First-principles data

- Bi₂CaO₆ (space group P3̄1m): DFT-r2SCAN electron-phonon coupling strength calculated with r2SCAN for 0.05 added electrons per atom 0.671, α²F-weighted log-average phonon energy from r2SCAN with 0.05 excess electrons per atom 23.2 meV, anisotropic Tc at a doping of 0.05 electrons per atom (r2SCAN) 11.4 K, Tc at 0.05 e/atom electron doping (r2SCAN) 7.8 K